First-principles data

CoPdPt (I4mm); LAK (remark: another spin order may be lower); total spin moment 2.66 μB per formula unit
Al₂GaTlAs₄ (I4̄); r2SCAN+rVV10; total spin moment 0.00 μB per formula unit
MnCa₂Br₆ (R3̄); DFT (r2SCAN) (remark: another spin order may be lower); total spin moment 5.00 μB per formula unit
Ni₂RhY (C2/m); DFT-PBEsol (remark: another spin order may be lower); total spin moment 0.68 μB per formula unit
WLaBa₃As₅ (P1̄); DFT (r2SCAN); total spin moment 0.00 μB per formula unit
MnCo2Ge (Fm-3m); DFT (r2SCAN); total spin moment 5.04 μB per formula unit
MgSiAsP (I212121); DFT (r2SCAN); total spin moment 0.00 μB per formula unit
RhBaGeH (P4/nmm); DFT (r2SCAN); total spin moment 0.00 μB per formula unit
MnCo2Al (Fm-3m); DFT (LDA); total spin moment 4.02 μB per formula unit
Zn₂MgSe₃ (Cmc2₁); DFT (r2SCAN); total spin moment 0.00 μB per formula unit
Nb₃InO₉ (P2₁/c); r2SCAN+rVV10; total spin moment 0.00 μB per formula unit
InMgSi (Pnma); DFT (r2SCAN); total spin moment 0.00 μB per formula unit
NbTi₂Ga₃Ba₃O₁₄ (P321); DFT-PBEsol; total spin moment 0.00 μB per formula unit
Al₄SiC₄ (P6₃mc); hybrid DFT (HSE06); total spin moment 0.00 μB per formula unit
Zn2Co3IrS8 (P-43m); DFT (r2SCAN); total spin moment 0.00 μB per formula unit
perovskite EuLiH₃; hybrid DFT (HSE06); total spin moment 7.0 μB per formula unit